Computed values

crystal & space group & theory & result \\
\hline
Hg$_2$SSe & P-4m2, #115 & r2SCAN & unit cell volume 111.0 Å³; number of atoms in the cell 4 \\
La$_2$CuAl$_3$ & Cm, #8 & PBEsol & unit cell volume (Z = 2) 262.3 Å³ \\
Ag5Cl2F5 & P-1 & r2SCAN & unit cell volume (12 atoms) 198.8 Å³ \\
Zr$_8$Co$_2$NiPd & P422, #89 & MS-PBEl & unit cell volume 223.8 Å³; number of atoms in the cell 12 \\
C$_{26}$H$_{10}$N$_4$Se$_4$ & P-1, #2 & r2SCAN+D3(BJ) & unit cell volume 538.0 Å³; number of formula units Z 1 \\
ZnSe & R-3m & rev-vdW-DF2 & unit cell volume (hexagonal axes, 12 atoms) 303.0 Å³ \\
SrSnS$_2$ & R-3m, #166 & PBEsol & unit cell volume (hexagonal axes, 12 atoms) 306.5 Å³ \\
Zr$_2$V$_3$Fe & P6$_3$/mmc, #194 & r2SCAN & unit cell volume (12 atoms) 195.1 Å³; volume per atom 16.26 Å³ \\